{"compound": "C1 Si3 Sn1", "space_group": "Cm", "method": "PET-OMAD-S (machine-learned potential)", "remark": "doubtful: the cell and its end members may not have kept one structure", "energy of mixing from Sn2Si3 and C2Si3 in the Cm structure [meV/atom]": 5.413}